Computed values

Within DFT-HSE06, a chemically disordered alloy of Er0.75Gd0.25VO4 in I4_1/amd, #141 (remark: 4f levels left out) is found to have a calculated band-gap energy of 4.48 eV.
Eu incorporated on the Sn sublattice in ordered BeSn0.5Si0.5As2 in I-4, #82 was studied in r2SCAN with HSE06 band edges, where its zero-phonon line energy E_ZPL for capture of an electron by the defect with charge 0 equals 0.89 eV, its lattice reorganization energy λ (e⁻ capture, initial q = 0) equals 0.10 eV, its luminescence band maximum for radiative capture of an electron by the defect with charge 0 equals 0.79 eV and its free-to-bound emission linewidth at 300 K (electron capture in charge state 0) equals 0.17 eV.
the Ag(111)/pseudobrookite-structured Ta3N5(011) interface was studied in r2SCAN+rVV10 (remark: this method failed its lab check), where its work of separation equals 0.97 J/m², its metal–substrate work of adhesion Wa (not exceeding 2σ_metal) equals 0.97 J/m² and its equilibrium contact angle equals 103 deg.
Within DFT-r2SCAN, SrCaIr4Ge4 in Cmmm is found to have an average volume per atom of 18.4 Å3/atom.